First-principles data

| Compound | Symmetry | Method | Remark | Result |
|---|---|---|---|---|
| Mn15Ca8GeSb16 | Cm, #8 | r2SCAN+rVV10 | - | total magnetic moment 5.00 μB per formula unit |
| AlAu2Mn | Pmmm, #47 | PBEsol+SOC | - | magnetic moment 0.00 μB/formula unit |
| C15 V2Hf | - | PBE | - | total magnetic moment 0.00 μB per formula unit |
| ThMn2RaO6 | Pmc21, #26 | r²SCAN | - | magnetic moment per formula unit 8.0 μB |
| NaLi5(CO3)3 | Pm | HSE06 | - | magnetic moment 0.00 μB/formula unit |
| U7N12 | R-3, #148 | r²SCAN | - | net moment 6.00 μB/formula unit |
| Bi2Zr10Na2N5 | I-4m2, #119 | r²SCAN | - | total magnetic moment per formula unit 0.00 μB |
| MnTl2CsCl5 | I4/mcm, #140 | r2SCAN+U+rVV10 | - | magnetic moment 0.00 μB/formula unit |
| K3Sr2P | P4/nmm | r²SCAN | - | M_tot per f.u. 0.00 μB |
| HgP2 | P-3m1 | r2SCAN+D4 | - | magnetic moment 0.00 μB/formula unit |
| MoCrCl6 | P-31m, #162 | PBE | - | magnetic moment 0.00 μB/formula unit |
| PbIn3Pt2 | Pn-3m, #224 | PBEsol | - | M_tot per f.u. 0.00 μB |
| Pd7Mn3 | Cmmm, #65 | r²SCAN | the magnetic order is undecided | net moment per formula unit 4.76 μB |
| ErHAt2 | P63/mmc, #194 | HSE06+D3(BJ) | another spin order may be lower | magnetic moment 3.0 μB/formula unit |
| CuCoTi2 | P4/mmm, #123 | r²SCAN | doubtful | net magnetic moment 0.02 μB per formula unit |
| CoNi | P-3m1 | r²SCAN | - | net magnetic moment 2.5 μB/formula unit |
| CuLiO | P63/mmc, #194 | r²SCAN | - | total magnetic moment 0.00 μB per formula unit |
| ScAuAl2 | Cmcm | r2SCAN+rVV10 | - | magnetic moment per formula unit 0.00 μB |
| Fe3MnB4 | Pmm2, #25 | LDA | - | total magnetic moment 4.23 μB per formula unit |
| WMnMoAl | F-43m | PBEsol | another spin order may be lower | total magnetic moment 1.81 μB per formula unit |
| MoLiSe2 | P-1, #2 | r²SCAN | - | net magnetic moment 0.00 μB per formula unit |
| Dy2Hf2O7 | Fd-3m | r2SCAN+rVV10 | 4f moments left out | magnetic moment 0.00 μB/formula unit |
| blythite (Mn5Si3O12) | - | PBE+D3 | D3 may have made this false; in its own antiferromagnetic order | net magnetic moment 0.00 μB per formula unit |
| Co2PO4Cl | C2/c, #15 | r2SCAN+U | - | total magnetic moment 0.00 μB per formula unit |